r²SCAN+U run on monoclinic Rh3CuSr2O8 (Cm, #8) finished: mean Bader atomic volume of strontium = 18.1 Å^3, mean Bader atomic volume of copper = 13.2 Å^3, mean Bader atomic volume of rhodium = 12.1 Å^3, mean Bader atomic volume of oxygen = 13.1 Å^3
r²SCAN+rVV10 run on Cs2TeI6 (Fm-3m) finished: mean Bader atomic volume of cesium = 40.8 Å^3, mean Bader atomic volume of tellurium = 22.7 Å^3, mean Bader atomic volume of iodine = 49.1 Å^3
r²SCAN run on orthorhombic FeHf2B2 (Cmmm, #65) finished: mean Bader atomic volume of hafnium = 12.5 Å^3, mean Bader atomic volume of iron = 15.8 Å^3, mean Bader atomic volume of boron = 10.5 Å^3
r²SCAN run on LaCoH6 (R-3m) finished: mean Bader atomic volume of lanthanum = 19.5 Å^3, mean Bader atomic volume of cobalt = 10.8 Å^3, mean Bader atomic volume of hydrogen = 6.2 Å^3
r²SCAN+rVV10 run on hexagonal Am4OBr6 (P63mc, #186) finished: mean Bader atomic volume of americium = 22.9 Å^3, mean Bader atomic volume of oxygen = 13.5 Å^3, mean Bader atomic volume of bromine = 32.9 Å^3
r²SCAN run on tetragonal Re4Sr11O24 (I41/a, #88) finished: mean Bader atomic volume of strontium = 16.2 Å^3, mean Bader atomic volume of rhenium = 8.9 Å^3, mean Bader atomic volume of oxygen = 14.0 Å^3
r²SCAN run on AcOsSi2 (P21/m) finished: mean Bader atomic volume of actinium = 23.7 Å^3, mean Bader atomic volume of osmium = 23.3 Å^3, mean Bader atomic volume of silicon = 17.4 Å^3
r²SCAN run on KSbB2O6 (Cc) finished: mean Bader atomic volume of potassium = 18.9 Å^3, mean Bader atomic volume of antimony = 8.8 Å^3, mean Bader atomic volume of boron = 1.6 Å^3, mean Bader atomic volume of oxygen = 15.4 Å^3